Calculated properties

When a CdSSeZn(10-12) slab in No. 156 (a half-occupied layer of Cd termination above Se, from the bulk band edges) is calculated with r2SCAN, the CBM depth below vacuum is 4.23 eV.
When In2MnO8Sb in No. 65 is calculated with r²SCAN+U, the real part ε1 of the complex permittivity for 633 nm light is 5.4 and the imaginary part of the relative permittivity at 633 nm is 0.93.
We ran r2SCAN on Al3CaY5 in No. 62 (remark: the magnetic order is undecided) and found that its maximum local moment m_max is 0.21 μ_B, its Js is 0.00 T, its abs((N_↑ − N_↓)/(N_↑ + N_↓)) at EF is 0.00 % and its ferromagnetic stabilization energy relative to the lowest competing magnetic order is -3 meV per magnetic atom.
When AlInSb2 in No. 115 is calculated with r²SCAN+rVV10 shifted to the HSE06 gap, the RI (long-wavelength limit) is 3.39, the high-frequency dielectric constant is 11.5, the index of refraction n for 589 nm light is 4.37, the optical birefringence (λ → ∞) is 0.005, the Δn(589 nm) is 0.048 and the optical absorption edge at 1 μm⁻¹ (direct transitions only) is 1.36 eV.